DFT results

According to r2SCANh, LiGaGeSiN<sub>4</sub> (Pc, #7) has a unit cell volume (Z = 2) of 165.9 Å³.
At the DFT (PBEsol) level, L12 LuGa<sub>3</sub> shows a unit cell volume (Z = 1) of 71.15 Å³.
According to DFT (PBEsol), Cu<sub>2</sub>SnGeTe<sub>4</sub> (I-42m, #121) has a unit cell volume of 476.4 Å³ and a number of atoms in the cell of 16.
According to r2SCAN+D4, SCl4 (C2/m) has a unit cell volume of 574.0 Å³ and a number of atoms in the cell of 20.
At the r2SCAN+rVV10 level, Rh<sub>3</sub>In<sub>2</sub>S<sub>2</sub> shandite shows a unit cell volume (hexagonal axes, Z = 3) of 369.4 Å³.
At the vdW-DF3-opt2 level, Ba<sub>2</sub>Ga (Pnma, #62) shows a unit cell volume (12 atoms) of 525.5 Å³.
At the r2SCAN meta-GGA level, Hf<sub>2</sub>Nb<sub>2</sub>Zn (I4/mmm, #139) shows a unit cell volume (Z = 2) of 187.8 Å³ and a volume per atom of 18.78 Å³.
At the r2SCAN meta-GGA level, La3Mg4Lu (P4/mmm) shows a unit cell volume of 239.3 Å³ and a number of formula units Z of 1.
According to DFT-LDA, KNiO<sub>6</sub>I (P312, #149) has a unit cell volume (9 atoms) of 124.8 Å³.
At the SG4 level, BaSrIrGa (Cm, #8) shows a unit cell volume of 269.9 Å³ and a number of atoms in the cell of 8.
According to r2SCAN meta-GGA, CaAl2O4 (P21/m) has a unit cell volume (14 atoms) of 144.2 Å³ and a volume per atom of 10.30 Å³.
At the DFT (PBEsol) level, Hf<sub>4</sub>Zr<sub>2</sub>AlAs<sub>2</sub> (Amm2, #38) shows a unit cell volume of 347.4 Å³ and a number of atoms in the cell of 18.